[r2SCAN meta-GGA] EuGeIr2Si in I4mm: net magnetization = 1.38 μ_B/atom
[r2SCAN+U+rVV10] Br6CrIn2Li in P21/c: net magnetization = 0.30 μ_B/atom
[r2SCAN meta-GGA] AsCu3Se4 in Pmn21: net magnetization = 0.00 μ_B/atom
[r2SCAN+U] FrMnP4O12 in P21: net magnetization = 0.22 μ_B/atom
[vdW-DF-cx] Co3Fe2PtRe4 in P4mm (remark: doubtful): net magnetization = 0.24 μ_B/atom
[r2SCAN meta-GGA] Co4EuP3 in P4/mmm, ε_biax = +1% in the (001) plane: net magnetization = 0.86 μ_B/atom
[r2SCAN meta-GGA] Al3NiS6 in R-3: net magnetization = 0.10 μ_B/atom
[r2SCAN+rVV10] C10H10Cl5FeN2 in Ama2: net magnetization = 0.00 μ_B/atom